Computed values

1. Ru2 Ti3 W1 (#123): DFT-r2SCAN energy of formation -0.54 eV/atom
2. Hf2 Mn3 Ni1 (#166): DFT-r2SCAN shear modulus 92.4 GPa, Young's modulus 218 GPa, Poisson ratio 0.18, density 10.4 g/cm³, hydrostatic bulk modulus 113 GPa, universal anisotropy index 0.11
3. C6H14S2Te (#2): DFT-HSE06 calculated band gap 3.68 eV
4. H6 O6 Pt1 Rb2 (#148): DFT-r2SCAN electrons per atom (filled shells, Rb 4p) 6.0, band centre from the valence band top (filled shells, Rb 4p) -9.41 eV, electrons per atom (filled shells, Pt 5d) 7.7, band centre from the valence band top (filled shells, Pt 5d) -3.14 eV, electrons per atom (filled shells, O 2p) 5.0, band centre from the valence band top (filled shells, O 2p) -3.47 eV
5. Cd1 Rh5 (#123), -1.2% uniaxial strain parallel to [110]: DFT-HSE06 calculated band gap 0.00 eV
6. ordered Na0.75Li0.25AgF2 (#12): DFT-r2SCAN energy above hull 26 meV/atom, cohesive energy 3.51 eV/atom, density 5.37 g/cm³
7. MoPd5Zn4 (P4/mmm): DFT-r2SCAN states at the Fermi level per eV per atom of its element (Mo 4d) 0.98, states at the Fermi level per eV per atom of its element (Pd 4d) 0.16, states at the Fermi level per eV per atom of its element (Zn 3d) 0.007
8. Cu1 Ir3 (#166): DFT-r2SCAN superconducting temperature at other mu star (0.10) 0.12 K, superconducting temperature at other mu star (0.16) 0.00 K
9. Na4Ga3Si3O12Cl sodalite: r²SCAN shifted to the HSE06 gap onset of direct absorption at 10 per μm 7.12 eV, direct absorption at 589 nm 0.00 per μm, efficiency of an ideal solar cell 0.5 μm thick by direct absorption 0.0 %
10. BaIn7 (P4/mmm): DFT-r2SCAN (remark: metallic, and in good metals electrons carry most of the heat) bulk over shear modulus 2.97, longitudinal sound speed 2.98 km/s, transverse sound speed 1.44 km/s, mean sound speed 1.62 km/s, Debye temperature 155 K, minimum lattice thermal conductivity 0.34 W/(m K)
11. normal spinel magnesium indium oxide: DFT-r2SCAN highest polar longitudinal frequency 615 cm-1
12. BaPt2ZnIn (I-4m2): DFT-r2SCAN bulk modulus 85 GPa
13. Hf5 N5 Sc1 (#12), zirconium dissolved at low concentration: DFT-r2SCAN heat of solution of Zr -0.49 eV, heat of solution of Zr at saturation 0.09 eV, change of volume by one atom of Zr 1.1 Å³
14. Lu6RuO12 (R-3), at 600 K: DFT-r2SCAN cubic forces at classical thermal displacements percent of harmonic 23, four phonon percent of heat carrying phonons scattering 22, tunnelling percent of conductivity 33
15. Si3 Y2 Zn2 (#63): DFT-r2SCAN permittivity at 633 nm (ε1) 0.01, permittivity at 633 nm (ε2) 24
16. Fe1 O4 Sn1 Zn1 (#74): r²SCAN+U energy of formation -1.74 eV/atom
17. Ga1 Pd2 Sr2 (#43): DFT-r2SCAN nearest neighbours (Pd–Ga) 2.55 Å, nearest neighbours (Sr–Pd) 3.16 Å
18. Mg2 P3 Ru5 (#36): DFT-r2SCAN electrons per atom (filled shells, Ru 4d) 7.4, band centre from the Fermi level (filled shells, Ru 4d) -2.74 eV, electrons per atom (filled shells, P 3p) 3.5, band centre from the Fermi level (filled shells, P 3p) -5.48 eV
19. Cu1 Ge4 Y2 (#2): DFT-r2SCAN energy of formation -0.63 eV/atom
20. In0.375Ga0.625As–In0.25Al0.5625Ga0.1875As heterointerface, pseudomorphic on In0.375Al0.625As(001): HSE06+SOC electron barrier from the first layer into the second 0.618 eV, hole barrier from the first layer into the second 0.277 eV, calculated first layer's gap 0.726 eV, calculated second layer's gap 1.62 eV
21. Cl6 K1 Os1 (#148): DFT-HSE06 calculated least direct gap 2.22 eV
22. In6 Mg12 Ru1 (#148): DFT-r2SCAN reflectance (450 nm) 76 %, reflectance (550 nm) 74 %, reflectance (633 nm) 74 %, reflectance (650 nm) 73 %
23. Ba1 Cu1 Sb1 (#194), electrons as charge carriers: HSE06+SOC Seebeck coefficient at 300 K (doping 1e+18 per cm³) 6 μV/K, Seebeck coefficient at 300 K (doping 1e+19 per cm³) -60 μV/K, Seebeck coefficient at 300 K (doping 1e+20 per cm³) -118 μV/K, Seebeck coefficient at 300 K (doping 1e+21 per cm³) -54 μV/K
24. Cs4 Mg1 P2 (#166): MN15-L (remark: doubtful: the gap is so narrow that the bands may be inverted) mean electron mass 0.27 m_e
25. Ag2 Cu7 (#139): DFT-r2SCAN volume 12.8 Å³/atom
26. GaAlSb2 (P-4m2), Ga on Al's site, in the growth that favours it most: r²SCAN+rVV10 with HSE06 band edges formation energy with Fermi level in mid gap -0.03 eV
27. Sc4ZrC4 (I4/m): DFT-PBEsol lowest optical phonon at the zone centre (negative if imaginary) 179.6 cm⁻¹, resistivity from phonons at 300 K (in the basal plane) 77.76 μΩ cm, resistivity from phonons at 300 K (along c) 42.56 μΩ cm, electron-phonon coupling constant λ 0.581, electrons' mean free path at 300 K 2.691 nm
28. ordered Ba0.5Sr1.5CuO3 (#25): DFT-HSE06 calculated band gap 2.95 eV
29. barium manganite (#186): PBE+U static permittivity 22.1
30. Ag1 Co1 Zn6 (#25): DFT-r2SCAN largest spin moment within a sphere 1.49 μB
31. Ag2 Fe1 K1 O8 V2 (#147): r²SCAN+U mean Bader basin volume (K) 19.0 Å³, mean Bader basin volume (Ag) 18.5 Å³, mean Bader basin volume (Fe) 7.5 Å³, mean Bader basin volume (V) 7.3 Å³, mean Bader basin volume (O) 13.9 Å³
32. PSeCl (C2/m): r²SCAN+rVV10 shifted to the HSE06 gap refractive index at long wavelengths 2.30, electronic permittivity 5.28, refractive index at 589 nm 2.44, birefringence at long wavelengths 0.461, birefringence at 589 nm 0.562, onset of direct absorption at 1 per μm 3.00 eV